compound & space group & functional & result \\
\hline
Na4SiCO6 & C2, no. 5 & GGA-PBE & volume of the conventional unit cell (Z = 2) 318.0 Å³ \\
Hf2GeSiO8 & Cmm2, no. 35 & GGA-PBEsol & unit-cell volume (24 atoms) 251.8 Å³ \\
MgVBr6 & R-3, no. 148 & GGA-PBEsol & unit cell volume (hexagonal axes, 24 atoms) 607.4 Å³; volume per atom 25.31 Å³ \\
LaSi2NbO8 & I-4m2 & GGA-PBEsol & volume of the unit cell 282.9 Å³; number of formula units Z 2; volume per atom 11.79 Å³ \\
PdHf2O6 & C2/c & r²SCAN & volume of the unit cell 435.2 Å³; number of atoms in the cell 36 \\
KNa2TaS4 & Pmn21, no. 31 & r²SCAN+rVV10 & volume of the unit cell 409.0 Å³; number of formula units Z 2 \\
LiNb3O8 & P21/c & HSE & cell volume (Z = 4) 549.1 Å³; volume per atom 11.44 Å³ \\
RbY(SeO3)2 & Pnma, no. 62 & r²SCAN & volume of the unit cell (40 atoms) 704.8 Å³ \\
NbW3TiC5 & P3m1, no. 156 & PET-OMat-S (machine-learned potential) & unit cell volume 108.0 Å³; number of atoms in the cell 10 \\
cubic GeTe & Fm-3m & GGA-PBEsol & unit cell volume 205.6 Å³; number of formula units Z 4 \\
Cu3S2 & P-421m, no. 113 & r²SCAN & unit-cell volume 152.7 Å³; number of atoms in the cell 10 \\
wurtzite SiGe & - & GGA-PBEsol & conventional cell volume (4 atoms) 84.84 Å³ \\